First-principles data

Formula & Space group & Method & Remark & Result \\
\hline
pentacopper silicide & C2/m & DFT-r2SCAN & - & conventional cell volume (Z = 4) 277.2 Å³ \\
magnesium sesquicarbide & Pnnm & DFT (LDA) & - & unit cell volume (Z = 2) 123.8 Å³ \\
SrSnS2 & Cm & DFT-HSE06 & - & volume of the unit cell (8 atoms) 214.2 Å³ \\
NiFe4 & Fmmm & EAM (force field) & - & cell volume V (20 atoms) 229.1 Å³; volume per atom 11.46 Å³ \\
Sn2Mn3 & Pnma & DFT-HSE06 & doubtful & unit-cell volume 416.0 Å³; number of formula units Z 4 \\
Co4CdO5 & Cm & DFT-PBEsol & - & unit-cell volume 229.4 Å³; number of formula units Z 2 \\
AlInSr3Si2 & Imm2 & DFT-r2SCAN & - & unit-cell volume (14 atoms) 406.3 Å³ \\
calcium ferrate(IV) & Pnma & r2SCAN+U & - & conventional cell volume (Z = 4) 214.2 Å³; volume per atom 10.71 Å³ \\